| Formula | Space group | Functional | Remark | ΔH_mix relative to CdAs₂ (I4122) and MgAs₂ (I4122) [meV per atom] |
|---|---|---|---|---|
| MgCdAs4 | F222 | B1WC | doubtful: it includes the strain energy of another functional's geometry | -1.031 |